Calculated properties

compound; symmetry; theory; remark; result
V5Ta2TiC4; P3m1; DFT (PBEsol); -; unit cell volume (Z = 1) 140.5 Å³
Au7Co; Fm-3m; DFT (PBEsol); not the ground state; "unit cell volume (Z = 4) 525.0 Å³; volume per atom 16.41 Å³"
Zn4BaGeSi2; P4/mmm; hybrid DFT (HSE06); -; "unit cell volume 157.4 Å³; number of atoms in the cell 8"
Mo3Ag2Te6; P-31m; r²SCAN+rVV10; -; "unit cell volume (Z = 2) 525.6 Å³; volume per atom 23.89 Å³"
Ni5GeSi; P4/mmm; DFT (r2SCAN); -; unit cell volume (Z = 1) 80.31 Å³
Mn3Cr3BP2; P-62m; DFT (PBE); -; "unit cell volume (Z = 1) 100.1 Å³; volume per atom 11.12 Å³"
rutile HfO2; -; DFT (PBEsol); -; "unit cell volume 74.00 Å³; number of formula units Z 2"
ZnGa2ZrN4; I-4; DFT (PBEsol); -; "unit cell volume 198.1 Å³; number of atoms in the cell 16; volume per atom 12.38 Å³"
CaMgAgAu; Cm; SG4; -; "unit cell volume 173.3 Å³; number of formula units Z 2; volume per atom 21.66 Å³"
In2MgO4; P4122; DFT (r2SCAN); -; unit cell volume (28 atoms) 350.0 Å³
wolframite-type WMgO4; P2/c; TM; -; "unit cell volume (12 atoms) 131.5 Å³; volume per atom 10.96 Å³"
In2Al2S5O; C2; DFT (r2SCAN); -; unit cell volume (20 atoms) 358.8 Å³
NiCoFe6; Amm2; EAM (force field); -; "unit cell volume (16 atoms) 185.7 Å³; volume per atom 11.60 Å³"
hexagonal ReB2; P63/mmc; DFT (r2SCAN); -; unit cell volume (Z = 2) 54.42 Å³
YN; P63/mmc; SCAN+rVV10; -; unit cell volume (Z = 2) 68.06 Å³
WMoNb2S6Se2; P1; GFN1-xTB (tight binding); -; "unit cell volume 201.7 Å³; number of atoms in the cell 12"
Al2IrRu3Ti2; P4/mmm; HSE12s+SOC; -; "unit cell volume 109.1 Å³; number of formula units Z 1; volume per atom 13.63 Å³"
ReWSe4; P-6m2; rev-vdW-DF2; -; unit cell volume (Z = 1) 122.5 Å³
spinel Cr2CdS4; -; DFT (PBE); -; "unit cell volume 1096 Å³; number of formula units Z 8; volume per atom 19.57 Å³"
Mn2C; Pnnm; DFT (r2SCAN); -; "unit cell volume 63.70 Å³; number of atoms in the cell 6"
ZrSn2GeS4Se4; C2; DFT-LDA; doubtful: it relaxed to a cell whose proportions differ from the given one's by over 8%; "unit cell volume 633.4 Å³; number of atoms in the cell 24"
Pd2GeSe6; C2/m; rev-vdW-DF2; -; "unit cell volume 369.0 Å³; number of atoms in the cell 18"
SnGe2; Cmcm; DFT (r2SCAN); -; unit cell volume (Z = 8) 641.0 Å³
GaAuMg2S4; I-42m; hybrid DFT (HSE06); -; "unit cell volume 350.3 Å³; number of atoms in the cell 16; volume per atom 21.89 Å³"